crystal; space group; theory; result
BaSn2VCl8; P-1; r2SCAN+U+rVV10; "electron mass within layers 1.2 m_e; electron density of states mass 2.5 m_e; effective density of conduction states at 300 K 1e+20 per cm³; distance to the next conduction band of its spin 0.12 eV; hole density of states mass 19 m_e; effective density of valence states at 300 K 2.1e+21 per cm³"
CdC2O4·3H2O; P-1; r2SCAN+rVV10; "electron mass within layers 6.1 m_e; electron density of states mass 11 m_e; effective density of conduction states at 300 K 9.2e+20 per cm³; distance to the next conduction band 0.07 eV; hole mass 6.0 m_e; hole mass within layers 4.6 m_e"
PbBi2O4; C2/m; r2SCAN+rVV10; "electron mass within layers 0.90 m_e; electron density of states mass 1.5 m_e; effective density of conduction states at 300 K 4.5e+19 per cm³; distance to the next conduction band 0.32 eV; hole mass 1.6 m_e; hole mass within layers 1.2 m_e"
Cu2Cd3Br8; C2/m; r2SCAN+rVV10; "electron mass within layers 0.26 m_e; electron density of states mass 0.27 m_e; effective density of conduction states at 300 K 3.5e+18 per cm³; distance to the next conduction band 0.72 eV; hole mass 3.0 m_e; hole mass within layers 2.1 m_e"